Q: What does r2SCAN give for a neutral O vacancy in MnTi3O6 (space group R3) (O-rich)?
A: The defect formation enthalpy ΔHf is 5.93 eV.

Task: estimate the r2SCAN result for EuZrF7 (space group P21).
Answer: V/N 16.1 Å3/atom

Task: estimate the HSE06 result for cesium orthotitanate (space group P-1).
Answer: computed direct band gap 3.95 eV and computed band gap including spin-orbit coupling 3.85 eV

Q: What does r²SCAN with HSE06 band edges give for a Cl atom occupying an O lattice site in ordered Ga0.5Al1.5O3 (space group P-1) (2i, frac. coords. 0.12 0.83 0.67, growth conditions minimizing the defect's E_form) (remark: further charges may be stable)?
A: The defect formation energy at mid-gap is 1.72 eV.

Task: estimate the PBEsol result for MnHgTe2 (space group R-3m).
Answer: bulk modulus B0 37 GPa

Task: estimate the r²SCAN+rVV10 with HSE06 band edges result for a P vacancy in AgBiP2Se6 (space group R-3) (crystallographic site 6c, frac. coords. [0, 0, 0.22]) (remark: further charges may be stable).
Answer: ZPL energy for electron capture by the +1 charge state 1.09 eV, reorganisation energy λ for electron capture by a centre of charge +1 0.62 eV, PL peak position for radiative electron capture by the +1 charge state 0.47 eV and photoluminescence linewidth at 300 K for recombination of a conduction-band electron with the defect in charge state +1 0.43 eV

Task: estimate the r2SCAN result for PdAl4Si (space group I41/amd).
Answer: mean Pd Bader volume 36.2 Å³, mean Al Bader volume 8.8 Å³ and mean Si Bader volume 32.7 Å³

Task: estimate the r²SCAN-L result for Zr8C4O (space group P-4m2).
Answer: computed E_gap 0.00 eV

Task: estimate the PET-OMAD-S (machine-learned potential) result for Cu2SiP2 (space group I-42d).
Answer: bulk modulus B0 113 GPa

Q: What does r2SCAN give for GeSi (space group P-6m2)?
A: The number of electrons in occupied 4s states per Ge atom is 1.3, the barycentre of the filled part of the Ge 4s band referenced to the valence band edge Ev is -9.61 eV, the number of electrons in occupied 4p states per Ge atom is 2.8, the barycentre of the filled part of the Ge 4p band referenced to the valence band edge Ev is -3.92 eV, the number of electrons in occupied 3p states per Si atom is 2.7 and the barycentre of the filled part of the Si 3p band referenced to the valence band edge Ev is -4.06 eV.

Q: What does r²SCAN with spin–orbit coupling give for Fe2Co (space group P-3m1)?
A: The Co orbital moment for magnetization along the c axis is 0.063 μB and the m_orb(Co) for M ∥ a is 0.063 μB.

Task: estimate the HSE06 result for S on N's site in Ba2NH (space group R-3m) (remark: further charges may be stable).
Answer: (+1/0) level relative to the valence band maximum 1.98 eV and (+1/0) level's depth below the conduction band minimum 0.00 eV

Q: What does TPSS give for Ta2NbPt (space group Fm-3m)?
A: The density of states N(E) averaged over approximately EF ± 0.2 eV is 0.998 states/eV per atom and the mean magnitude of the group velocity on the Fermi surface is 3.425 10⁵ m/s.

Q: What does r2SCAN give for RhNbO4 (space group P2/c) (300 K)?
A: The cubic anharmonicity of the forces at classical thermal amplitudes as a percentage of the harmonic term is 14, the four-phonon scattering as a percentage of all scattering of heat-carrying phonons is 5 and the wave-like tunneling share of κL in percent is 3.

Task: estimate the r2SCAN result for AgAuGa4 (space group P4/mmm).
Answer: CIE L* 88, CIELAB a* -5, b* -6 and metric chroma C*ab 8

Q: What does r2SCAN give for CaRhSn (space group Pnma)?
A: The imaginary dielectric function ε2 (interband only) at 3 eV is 11 and the imaginary dielectric function ε2 (interband only) at 5 eV is 6.1.

Task: estimate the r²SCAN+D3(BJ) result for Na3H2F (space group P-3m1).
Answer: mean clamped-ion dielectric constant 2.465, isotropically averaged refractive index n(λ → ∞) 1.570 and Δn (ne − no) -0.040

Q: What does r²SCAN+rVV10 give for Y2TeSe2 (space group Immm) (at 300 K)?
A: The lattice thermal conductivity κL is 5.0 W m⁻¹ K⁻¹, the lattice thermal conductivity without isotope scattering is 5.0 W m⁻¹ K⁻¹, the lattice thermal conductivity at a grain size of 100 nm is 3.3 W m⁻¹ K⁻¹, the thermal diffusivity due to phonons is 3.9 mm²/s, the ρc_v is 1.26 MJ/(m³ K) and the anharmonic phonon line width in % of frequency (heat-capacity-weighted average) is 2.5.

Q: What does r²SCAN+rVV10 give for Y8CuTe4Se3 (space group R-3m)?
A: The dNN(Y–Cu) is 2.75 Å, the dNN(Y–Se) is 2.87 Å and the dNN(Y–Te) is 3.07 Å.

Q: What does r2SCAN give for Pd5ZnS (space group P4/mmm) (remark: metallic, and in good metals electrons carry most of the heat)?
A: The electronic thermal conductivity from the Wiedemann–Franz law at 300 K is 19 W m⁻¹ K⁻¹, the Pugh's ratio B/G is 3.21, the speed of longitudinal sound waves is 4.79 km/s, the transverse wave speed cT is 2.25 km/s, the average speed of sound is 2.53 km/s, the T_Debye is 306 K and the κL,min is 0.85 W m⁻¹ K⁻¹.

Q: What does r2SCAN give for SrMgAuZn2 (space group Imm2)?
A: The reflectance at 450 nm is 61 %, the reflectance at 550 nm is 73 %, the reflectance at 633 nm is 81 % and the reflectance at 650 nm is 81 %.

Task: estimate the r2SCAN result for Zr2Mn5B4 (space group Fmmm).
Answer: bulk modulus B0 163 GPa

Q: What does r2SCAN give for La2Ag2Al (space group C2/m)?
A: The V/N is 26.2 Å3/atom.

Task: estimate the r2SCAN result for LiScS2 (space group R-3m).
Answer: dNN(Sc–S) 2.58 Å and dNN(Li–S) 2.65 Å